[r2SCAN + SOC] CsRbPbS2 (C2/m): valence spin splitting = 0.00 meV, valence spin splitting coefficient α = 0.00 eV Å, conduction spin splitting = 0.00 meV, conduction spin splitting coefficient α = 0.00 eV Å
[r2SCAN + SOC] RbTaSiS5 (P-1): valence spin splitting = 0.00 meV, valence spin splitting coefficient α = 0.00 eV Å, conduction spin splitting = 0.00 meV, conduction spin splitting coefficient α = 0.00 eV Å
[r2SCAN + SOC] C11H17NO3 (P1): valence spin splitting = 0.00 meV, conduction spin splitting = 0.00 meV
[r2SCAN + SOC] C28H24N2S2 (P-1): valence spin splitting = 0.00 meV, valence spin splitting coefficient α = 0.00 eV Å, conduction spin splitting = 0.00 meV, conduction spin splitting coefficient α = 0.00 eV Å
[r2SCAN + SOC] TlBF4 (Pnma): valence spin splitting = 0.00 meV, valence spin splitting coefficient α = 0.00 eV Å, conduction spin splitting = 0.00 meV, conduction spin splitting coefficient α = 0.00 eV Å
[r2SCAN + SOC] SiO2 (P2_1/c): valence spin splitting = 0.00 meV, valence spin splitting coefficient α = 0.00 eV Å, conduction spin splitting = 0.00 meV, conduction spin splitting coefficient α = 0.00 eV Å
[r2SCAN + SOC] CsBiMgSe3 (P2_1/m): valence spin splitting = 0.00 meV, valence spin splitting coefficient α = 0.00 eV Å, conduction spin splitting = 0.00 meV, conduction spin splitting coefficient α = 0.00 eV Å
[r2SCAN + SOC] P2S5 (C2/c): valence spin splitting = 0.00 meV, valence spin splitting coefficient α = 0.00 eV Å, conduction spin splitting = 0.00 meV, conduction spin splitting coefficient α = 0.00 eV Å